Simulation summary

## InGaSn4 (space group #71)
r2SCAN results
reflectance at 450 nm: 85 %
reflectance at 550 nm: 84 %
reflectance at 633 nm: 84 %
reflectance at 650 nm: 85 %

## Sc3Ag2Al (space group P4/mmm)
r2SCAN results
Drude plasma energy ħΩ_p: 3.66 eV
rms Fermi velocity ⟨v_F²⟩^(1/2): 4.42 ×10⁵ m/s
ρλ: 16.8 ×10⁻¹⁶ Ω m²
minimum plasma frequency: 2.83 eV
ω_p,max: 4.01 eV
ρ_0λ along the best axis: 14.3 ×10⁻¹⁶ Ω m²

## V3AgCu (space group I4mm)
r2SCAN results
calculated band gap: 0.00 eV

## Hf2Ga2Al (space group #12)
r2SCAN results
V_zz at the Al nucleus: 1.61 ×10²¹ V/m²
aluminum electric field gradient (EFG) asymmetry parameter: 0.36
magnitude of the Al quadrupole coupling constant: 5.69 MHz
highest ν_NQR(Al): 1.67 MHz

## Zr2TiSiO8 (space group #21)
PBEsol results
remark: doubtful
direction-averaged hole mass m_h (harmonic mean): 3.118 m₀

## Au8ZnSn2 (space group #12)
r2SCAN results
absorption cross section per particle volume (C_abs/V) for a small sphere immersed in water, 400 to 700 nm: 19 μm²/μm³
absorption cross section per particle volume (C_abs/V) for a small sphere immersed in water, 700 to 1350 nm: 2.5 μm²/μm³

## MgFeIr2 (space group #123)
r2SCAN results
ΔH_f: -0.30 eV per atom

## CeInSn2Br8 (space group #10)
r2SCAN+U results
V_zz at the In nucleus: -2.15 ×10²¹ V/m²
indium electric field gradient (EFG) asymmetry parameter: 0.63
magnitude of the In quadrupole coupling constant: 40.1 MHz
highest ν_NQR(In): 6.46 MHz
V_zz at the Sn nucleus: -4.10 ×10²¹ V/m²
tin electric field gradient (EFG) asymmetry parameter: 0.32

## Lu5In3 (space group #193)
r2SCAN results
Lu–In nearest-neighbor distance: 3.08 Å

## CaAg(SeO3)2 (space group #15)
r2SCAN results
Néel transition temperature: 6.9 K
magnetic transition temperature (MFA): 13 K
Curie-Weiss temperature θ_CW: -3.5 K

## BaP15 (space group #2), calculated at 300 K
r2SCAN+rVV10 results
median heat-carrier speed in the most thermally conductive direction: 2.5 km/s
τ_median of heat carriers along the axis of largest κ: 8.4 ps

## TaN(10-11) [P-6m2]/rhombohedral MoB2(10-14) interface
r2SCAN+rVV10 results
interfacial work of separation: 4.82 J/m^2
minimum interfacial distance: 2.22 Å
contact potential difference Φ(TaN) − Φ(MoB2): -0.831 eV